In2Se5 (I4/m) by r²SCAN+rVV10 -> E_f -0.44 eV/atom
C7H9N2NaO6 (P-1) by r²SCAN+rVV10 -> elastic shear modulus 10.6 GPa, E-modulus 27.8 GPa, Poisson's coefficient ν 0.31, volumetric mass density 1.75 g/cm^3, incompressibility K 22.3 GPa, AU 1.8
orthorhombic BaO4SiSr (No. 19) by r²SCAN -> pressure coefficient of the band gap dE_g/dP 80.0 meV/GPa, calculated volume deformation potential of the band gap aV -6.95 eV, calculated volume deformation potential of the minimum direct band gap -6.95 eV, incompressibility K 86.9 GPa
orthorhombic AlAsBSb (No. 25) by HSE06 (remark: doubtful: it includes the strain energy of another functional's geometry) -> E_f 0.08 eV/atom
monoclinic CdCoF6Li (No. 15) by r²SCAN+U -> mean atoms-in-molecules (AIM) basin volume for Li 2.8 Å³, mean atoms-in-molecules (AIM) basin volume for Cd 14.3 Å³, mean atoms-in-molecules (AIM) basin volume for Co 7.1 Å³, mean atoms-in-molecules (AIM) basin volume for F 13.8 Å³
monoclinic MgSeO3·2H2O (No. 14), n-type conduction by r²SCAN with spin–orbit coupling -> thermopower at 300 K for a doping level of 1e+18 cm⁻³ -602 μV K⁻¹, thermopower at 300 K for a doping level of 1e+19 cm⁻³ -405 μV K⁻¹, thermopower at 300 K for a doping level of 1e+20 cm⁻³ -216 μV K⁻¹, thermopower at 300 K for a doping level of 1e+21 cm⁻³ -75 μV K⁻¹
fibrous red phosphorus (P), at T = 600 K by r²SCAN+rVV10 -> wavenumber below which vibrational modes carry 50% of the heat current 74 cm-1, wavenumber below which vibrational modes carry 90% of the heat current 204 cm-1
rhombohedral Cu2MgPdSc4 (No. 166) by r²SCAN -> unscreened free-carrier plasma energy ħω_p 3.88 eV, lowest bare plasma energy over all polarisations 3.35 eV, lowest plasmon frequency 12.74 eV, −ε1/ε2 at 633 nm 0.17, percentage of solar radiation absorbed by an opaque slab 42 %, T_lum (film thickness 10 nm) 38 %
orthorhombic FNa3O10P2Ti2 (No. 42) by r²SCAN -> principal EFG component Vzz at the Ti site -6.59 ×10²¹ V/m², titanium electric field gradient (EFG) asymmetry parameter 0.06, absolute value of eQV_zz/h at the titanium nucleus 39.3 MHz, highest-frequency Ti NQR line 8.43 MHz, principal EFG component Vzz at the P site 0.67 ×10²¹ V/m², phosphorus electric field gradient (EFG) asymmetry parameter 0.86
cubic indium nitride (No. 216), ε_[110] = -1%, uniaxial by WC -> ΔE vs. the undeformed cell 0.642 meV per atom, uniaxial stress (+ tensile, − compressive) -1.287 GPa
tetragonal Au4Pd5Zn (No. 123) by r²SCAN -> real dielectric function ε1(633 nm) -7.7, imaginary part of the dielectric function at 633 nm 17
pyrochlore bismuth platinate, Mn_Pt by HSE06 -> ε(0/-) − Ev 0.52 eV, Ec − ε(0/-) 1.57 eV, ε(-/2-) − Ev 1.21 eV, Ec − ε(-/2-) 0.88 eV
Ta3Mn4Ga (P4/mmm) by r²SCAN -> E_f -0.11 eV/atom
Sn2P2Se6 (P21/c) by r²SCAN with spin–orbit coupling (remark: The undoped crystal's own electrons and holes change the coefficient by 10 μV/K or more up to 10¹⁸ per cm³ at 900 K, and the second set's often at heavier doping and lower temperature too. Those values hang on the gap, and on giving electrons and holes the same relaxation time. r2SCAN usually makes a gap too narrow. HSE06 gives these bands a gap of 1.67 eV) -> thermoelectric power of the undoped crystal along its lowest-resistivity direction at 900 K -575 μV K⁻¹, thermoelectric power of the undoped crystal along its second-best conducting axis at 900 K 35 μV K⁻¹, Seebeck coefficient S of the undoped material at 900 K along the principal axis of lowest conductivity -410 μV K⁻¹
trigonal MnTe4Ti (No. 164), biaxial ε∥ = -1.5%, (0001) plane by r²SCAN+rVV10 (remark: doubtful) -> ΔE vs. the undeformed cell 2.989 meV per atom, average of the two in-plane principal stresses (tension taken as positive) -1.018 GPa
triclinic C20H15Br2NO (No. 2) by r²SCAN+rVV10 -> E_f -0.01 eV/atom
NiAs-type titanium monoselenide (No. 194), +2% equibiaxial strain in (11-20), other strain components zero by HSE06 -> minimum optical phonon frequency ω_min at the Γ point (imaginary modes negative) 165.2 cm-1
rhombohedral C2LiLuO6 (No. 148), ε_[0001] = +2.4%, uniaxial by r²SCAN -> minimum optical phonon frequency ω_min at the Γ point (imaginary modes negative) 91.38 cm-1, mean electronic dielectric constant ε∞ 2.853, n∞ (orientational average) 1.689, extraordinary minus ordinary refractive index -0.209
CaZnPBr (R-3m) by r²SCAN+rVV10 -> absolute value of eQV_zz/h at the zinc nucleus 2.47 MHz, highest-frequency Zn NQR line 0.740 MHz, principal EFG component Vzz at the P site -1.33 ×10²¹ V/m², phosphorus electric field gradient (EFG) asymmetry parameter 0.00, principal EFG component Vzz at the Br site 1.07 ×10²¹ V/m², bromine electric field gradient (EFG) asymmetry parameter 0.00
amorphous Ti53Hf27Mg20 oxide by r²SCAN with HSE06's shift (remark: a learned potential made the glass) -> calculated Tauc-plot optical bandgap 4.237 eV, n(633 nm) 2.181
orthorhombic AuF11Pd2 (No. 72) by r²SCAN+rVV10 (remark: elastically unstable) -> C11 74.7 GPa, C12 17.7 GPa, C13 32.4 GPa, C22 19.3 GPa, C23 3.4 GPa, C33 53.0 GPa
hexagonal AsPb3Zr5 (No. 193) by r²SCAN -> total DOS at the Fermi energy calculated with SOC 0.45 per eV per atom
rhombohedral IrO12Y6 (No. 148) by Boltzmann equation in r²SCAN (remark: without scattering by spins) -> highest-to-lowest directional ratio of lattice thermal conductivity κl at 300 K obtained by solving the BTE with r2SCAN force constants 1.26, minimum over directions of the lattice thermal conductivity κl at 300 K from r2SCAN Boltzmann transport 5.06 W/m·K, directionally averaged lattice contribution to the thermal conductivity at 300 K (DFT, r2SCAN) 5.49 W/m·K
SnSe (010) [Cmcm]/tetragonal CsN3 (112) interface by r²SCAN+rVV10 with HSE06 band edges -> valence band step from CsN3 to SnSe 1.57 eV, conduction band step from CsN3 to SnSe -3.34 eV